DFT results

r2SCAN+U+rVV10 run on NaHgMnCl5 in C2/c finished: magnetic moment per atom = 0.00 μ_B/atom
r2SCAN+rVV10 with HSE06 band edges run on GaGeTe on phosphorene (remark: this method failed a lab check: barrier for holes) finished: VBM of phosphorene relative to GaGeTe = 0.005 eV
r2SCAN run on SrPF in Cmcm finished: Sr-4d N(EF) per eV per Sr atom = 0.067, P-3p N(EF) per eV per P atom = 0.28, F-2p N(EF) per eV per F atom = 0.006
r2SCAN run on La6Ir4Ag in Cmcm finished: occupation n_5d per La atom = 2.1, centre of gravity of the occupied La 5d states with respect to the Fermi energy = -2.40 eV, occupation n_4f per La atom = 0.2, centre of gravity of the occupied La 4f states with respect to the Fermi energy = -2.05 eV, occupation n_5d per Ir atom = 8.1, centre of gravity of the occupied Ir 5d states with respect to the Fermi energy = -2.37 eV
r2SCAN run on EuAu3In3 in Pmmn finished: atomic volume = 23.1 Å3/atom
r2SCAN run on HfPd2Zn in Pmmn finished: modulus of the palladium nuclear quadrupole coupling e²Qq/h = 37.6 MHz, highest pure quadrupole resonance frequency of palladium = 10.2 MHz, Vzz at the Zn nucleus = 2.02 ×10²¹ V/m², asymmetry parameter of the electric field gradient at Zn = 0.22, modulus of the zinc nuclear quadrupole coupling e²Qq/h = 5.97 MHz, highest pure quadrupole resonance frequency of zinc = 1.77 MHz
HSE06 run on In4Al3NP6 in R3m finished: calculated energy gap = 0.41 eV
r2SCAN run on BaMg4GeSi2 in P4/mmm finished: C11 = 118 GPa, C12 = 21.7 GPa, C13 = 25.8 GPa, C33 = 108 GPa, C44 = 50.1 GPa, C66 = 45.2 GPa
HSE06 run on scheelite-type SrMoO4 in I41/a, C on O's site (remark: further charges may be stable) finished: trap level Et − Ev (0/-1) = 3.93 eV, trap depth Ec − Et (0/-1) = 1.31 eV, trap level Et − Ev (-1/-2) = 4.28 eV, trap depth Ec − Et (-1/-2) = 0.97 eV
AM05 run on Mo2VO6 in P42/mnm, (001) surface, 4.2 Å film finished: largest local magnetic moment (spin contribution) = 2.419 Bohr magnetons
r2SCAN run on Ti2AgIn3 in P4/mmm finished: Drude plasma frequency = 2.91 eV, RMS Fermi velocity = 3.49 ×10⁵ m/s, ρλ = 22.0 ×10⁻¹⁶ Ω m², ωp,min = 1.63 eV, highest plasma frequency ωp in any direction = 3.37 eV, resistivity × MFP along the best axis = 16.6 ×10⁻¹⁶ Ω m²
r2SCAN+rVV10 run on MnSe5 in P2/m finished: TN = 168 K, mean-field ordering temperature = 246 K, Weiss temperature θW = 14 K, bandwidth of the spin-wave dispersion = 75 meV, fastest spin-wave speed = 19 km/s, magnon velocity (minimum) = 8.7 km/s
r2SCAN run on Co2Sn3Te3 in R-3, (01-12) surface, ending in half a plane of Sn over Te, from the bulk band edges finished: surface IP = 4.67 eV
r2SCAN and r2SCAN+rVV10 run on Mg2SnSiAs4 in I-4 (remark: signs depend on the cell's orientation) finished: lattice contribution to the linear electro-optic coefficient r63 = -0.54 pm/V, lattice contribution to the linear electro-optic coefficient r41 = -0.41 pm/V, lattice contribution to the linear electro-optic coefficient r51 = 0.00 pm/V, lattice contribution to the linear electro-optic coefficient r13 = -0.16 pm/V
r2SCAN run on Na2Tl3RhF9 in P-3m1 finished: absolute local spin moment on Rh including SOC = 0.45 Bohr magnetons
r2SCAN+rVV10 run on CsRbAuSb in P21/m finished: formation energy relative to the convex hull = 0.0 meV/atom, atomisation energy per atom = 2.66 eV/atom, mass density = 5.76 g/cc, formation enthalpy with spin-orbit coupling = -0.597 eV/atom
r2SCAN run on CuGa2Al6 in Immm finished: electronic DOS at the Fermi energy = 0.26 per eV per atom
r2SCAN run on RhNb3(PO4)6 in R3 finished: formation energy relative to the convex hull = 0.0 meV/atom, atomisation energy per atom = 5.78 eV/atom, mass density = 3.34 g/cc
HSE06 run on C10H6Br2Cl2CuF2N2 in P21/c finished: calculated energy gap = 3.30 eV
r2SCAN with HSE06 band edges run on AlTc/amorphous HfO2 interface (remark: a learned potential made the glass; doubtful) finished: p-type SBH = 4.151 eV
r2SCAN run on NiBe2B in Pnma finished: shear modulus = 102 GPa, Young's modulus = 259 GPa
r2SCAN run on YMnSe3(001) in Pnma, outermost layer Se, subsurface Y finished: magnetic moment within the atomic spheres of the uppermost Mn atoms = 4.35 Bohr magnetons
HSE06 run on Al in place of Ge at the interface of GeO2 on Ge(001), 1.55×10¹⁴ per cm² (remark: a nearly equal site gives another shift; includes band bending; a lone dopant may differ; an idealized interface; this method failed its lab check) finished: dopant-induced potential step at the GeO2/Ge interface (positive when GeO2 bands rise relative to Ge) = 1.94 eV
r2SCAN+rVV10 shifted to the HSE06 gap run on Rb3Li2NpCl9 in P-3m1 finished: real part of the refractive index at 589 nm with the electric field perpendicular to c = 1.73, refractive index along the c axis at 589 nm = 1.75